{"formula": "C8H20AsLiO4", "sg": "C2/c, #15", "case": "at a pressure of 12 GPa", "xc": "r2SCAN+rVV10", "theoretical band gap [eV]": 0.24}